{"compound": "LiNbIrGa", "space_group": "F-43m", "method": "PBEsol", "unit cell volume (16 atoms) [Å³]": 226.1}
{"compound": "Au₅Sb", "space_group": "R32, no. 155", "method": "PBE", "unit cell volume (hexagonal axes) [Å³]": 345.8, "number of atoms in the cell": 18}
{"compound": "Y₂Fe₃Co", "space_group": "R3̄m, no. 166", "method": "r2SCAN", "unit cell volume (hexagonal axes, 18 atoms) [Å³]": 295.7}
{"compound": "C18H14O2S2", "space_group": "P-1", "method": "rVV10", "unit cell volume (36 atoms) [Å³]": 367.9, "volume per atom [Å³]": 10.22}
{"compound": "Mg₂IrZn", "space_group": "Cmcm, no. 63", "method": "r2SCAN", "unit cell volume [Å³]": 264.6, "number of formula units Z": 4}
{"compound": "rutile-type zirconia", "method": "r2SCAN", "unit cell volume (6 atoms) [Å³]": 77.31}
{"compound": "orthorhombic perovskite potassium niobate", "method": "PBE", "unit cell volume (Z = 2) [Å³]": 134.6, "volume per atom [Å³]": 13.46}
{"compound": "LaVMn₂", "space_group": "P2₁/c, no. 14", "method": "r2SCAN", "unit cell volume (Z = 12) [Å³]": 981.6}
{"compound": "AlIn₅N₃P₃", "space_group": "P31m, no. 157", "method": "PBE", "unit cell volume [Å³]": 237.9, "number of atoms in the cell": 12}
{"compound": "CsTlF₃", "space_group": "Fm3̄m, no. 225", "method": "r2SCAN+rVV10", "unit cell volume [Å³]": 855.6, "number of atoms in the cell": 40}
{"compound": "Ga₂SSe₂", "space_group": "Cm, no. 8", "method": "HSE06", "unit cell volume [Å³]": 243.2, "number of formula units Z": 2, "volume per atom [Å³]": 24.32}
{"compound": "TlHgF₂", "space_group": "P1̄, no. 2", "method": "r2SCAN+rVV10", "unit cell volume (8 atoms) [Å³]": 157.7}
{"compound": "LiGeTaO₅", "space_group": "C2/c, no. 15", "method": "PBE", "unit cell volume (32 atoms) [Å³]": 413.8}
{"compound": "YMnFeGe₂", "space_group": "I4̄m2, no. 119", "method": "HSE06", "unit cell volume (Z = 2) [Å³]": 180.5, "volume per atom [Å³]": 18.05}
{"compound": "V₂NbCN₂", "space_group": "Pm, no. 6", "method": "MACE-MPA-0 (machine-learned potential)", "unit cell volume [Å³]": 62.86, "number of formula units Z": 1}
{"compound": "Pb₃ZnSeTe₃", "space_group": "P3m1, no. 156", "method": "MS2", "unit cell volume [Å³]": 303.5, "number of formula units Z": 1}